First-principles data

r2SCAN+rVV10 gives Ge28Sb9Te63 glass (at.%) (remark: a learned potential made the glass; this method failed its lab check; its conductivities tend to be low) an AF thermal conductivity at room temperature of 0.143 W/(m·K) and a thermal diffusivity κ/(ρc) at room temperature of 0.119 mm²/s.
r2SCAN+rVV10 gives amorphous Ta61Zr39 oxide (remark: a learned potential made the glass; this method failed its lab check; its conductivities tend to be low) an AF thermal conductivity at room temperature of 0.771 W/(m·K) and a thermal diffusivity κ/(ρc) at room temperature of 0.337 mm²/s.
r2SCAN+rVV10 gives TiO2-HfO2 glass (molar ratio 65:35) (remark: a learned potential made the glass; this method failed its lab check; its conductivities tend to be low) an AF thermal conductivity at room temperature of 0.991 W/(m·K) and a thermal diffusivity κ/(ρc) at room temperature of 0.377 mm²/s.
r2SCAN+rVV10 gives H16N34Si50 glass (ρ = 2.310 g/cm³) (remark: a learned potential made the glass; this method failed its lab check; its conductivities tend to be low) an AF thermal conductivity at room temperature of 0.776 W/(m·K) and a thermal diffusivity κ/(ρc) at room temperature of 0.439 mm²/s.
r2SCAN+rVV10 gives amorphous Ta60Zr40 oxide (remark: a learned potential made the glass; this method failed its lab check; its conductivities tend to be low) an AF thermal conductivity at room temperature of 0.787 W/(m·K) and a thermal diffusivity κ/(ρc) at room temperature of 0.343 mm²/s.
r2SCAN+rVV10 gives HfO2–Y2O3–TiO2 glass (80 mol% HfO2, 8.1 mol% Y2O3, 11.9 mol% TiO2) (remark: a learned potential made the glass; this method failed its lab check; its conductivities tend to be low) an AF thermal conductivity at room temperature of 0.860 W/(m·K) and a thermal diffusivity κ/(ρc) at room temperature of 0.337 mm²/s.
r2SCAN+rVV10 predicts that amorphous Al68Mg22Si10 oxide (remark: a learned potential made the glass; this method failed its lab check; its conductivities tend to be low) has an AF thermal conductivity at room temperature of 1.42 W/(m·K) and a thermal diffusivity κ/(ρc) at room temperature of 0.581 mm²/s.
r2SCAN+rVV10 gives Al0.83Hf0.17O0.74N0.56 glass (remark: a learned potential made the glass; this method failed its lab check; its conductivities tend to be low) an AF thermal conductivity at room temperature of 1.10 W/(m·K) and a thermal diffusivity κ/(ρc) at room temperature of 0.462 mm²/s.
r2SCAN+rVV10 gives amorphous Hf57Mg43 oxide (remark: a learned potential made the glass; this method failed its lab check; its conductivities tend to be low) an AF thermal conductivity at room temperature of 0.872 W/(m·K) and a thermal diffusivity κ/(ρc) at room temperature of 0.332 mm²/s.
r2SCAN+rVV10 gives ZnO–Al2O3 glass (84.4 mol% ZnO, 15.6 mol% Al2O3) (remark: a learned potential made the glass; this method failed its lab check; its conductivities tend to be low) an AF thermal conductivity at room temperature of 0.752 W/(m·K) and a thermal diffusivity κ/(ρc) at room temperature of 0.291 mm²/s.
r2SCAN+rVV10 gives Ga28Te66Se6 glass (at.%) (remark: a learned potential made the glass; this method failed its lab check; its conductivities tend to be low) an AF thermal conductivity at room temperature of 0.132 W/(m·K) and a thermal diffusivity κ/(ρc) at room temperature of 0.110 mm²/s.
r2SCAN+rVV10 predicts that Al2O3–TeO2 glass (60 mol% Al2O3, 40 mol% TeO2) (remark: a learned potential made the glass; this method failed its lab check; its conductivities tend to be low) has an AF thermal conductivity at room temperature of 0.960 W/(m·K) and a thermal diffusivity κ/(ρc) at room temperature of 0.418 mm²/s.
r2SCAN+rVV10 gives amorphous Sn76Zn13Ge11 oxide (remark: a learned potential made the glass; this method failed its lab check; its conductivities tend to be low) an AF thermal conductivity at room temperature of 0.796 W/(m·K) and a thermal diffusivity κ/(ρc) at room temperature of 0.321 mm²/s.
r2SCAN+rVV10 predicts that C16H39Si45 glass (ρ = 2.186 g/cm³) (remark: a learned potential made the glass; the alloy has partly unmixed; this method failed its lab check; its conductivities tend to be low) has an AF thermal conductivity at room temperature of 0.583 W/(m·K) and a thermal diffusivity κ/(ρc) at room temperature of 0.302 mm²/s.
r2SCAN+rVV10 gives amorphous Ge50Pb36Al14 oxide (remark: a learned potential made the glass; this method failed its lab check; its conductivities tend to be low) an AF thermal conductivity at room temperature of 0.444 W/(m·K) and a thermal diffusivity κ/(ρc) at room temperature of 0.228 mm²/s.
r2SCAN+rVV10 gives ZnO–Ga2O3 glass (79.5 mol% ZnO, 20.5 mol% Ga2O3) (remark: a learned potential made the glass; this method failed its lab check; its conductivities tend to be low) an AF thermal conductivity at room temperature of 0.762 W/(m·K) and a thermal diffusivity κ/(ρc) at room temperature of 0.289 mm²/s.